DFT results

According to r²SCAN, MoNi2P2 (P-3m1) has a volume of the conventional unit cell (5 atoms) of 64.91 Å³.

At the HSE06 level, copper(II) molybdate-III (remark: not the ground state) shows a unit cell volume of 137.6 Å³ and a number of atoms in the cell of 12.

At the PBE level, GeSiO4 (I-4) shows a unit cell volume of 191.2 Å³ and a number of atoms in the cell of 12.

According to PBEsol, Ba2Se3S (P1) has a volume of the unit cell of 185.3 Å³ and a number of formula units Z of 1.

At the r²SCAN level, La3Pt2Ge3 (Cmcm) shows a conventional cell volume (Z = 4) of 769.0 Å³.

At the r²SCAN+rVV10 level, α-cristobalite silicon dioxide (P41212) shows a unit cell volume of 161.5 Å³ and a number of formula units Z of 4.

At the PET-OMat-S (machine-learned potential) level, In2GaSb2Bi (Imm2) shows a cell volume of 427.0 Å³ and a number of atoms in the cell of 12.

According to r²SCAN, AgMn2Te4 (Fd-3m) has a conventional cell volume (Z = 8) of 1558 Å³.

According to r²SCAN, Y3Au4In2 (Amm2) has a unit cell volume of 401.8 Å³, a number of formula units Z of 2 and a volume per atom of 22.32 Å³.

According to r²SCAN, PdSiGe (Pmn21) has a volume of the conventional unit cell (6 atoms) of 100.3 Å³.

According to PET-OMat-S+D3(BJ) (machine-learned potential), SbAlI6 (C2/m) has a cell volume (Z = 4) of 1325 Å³.

At the TM level, Hf4AlC2Te (P-6m2) shows a unit-cell volume (8 atoms) of 133.3 Å³.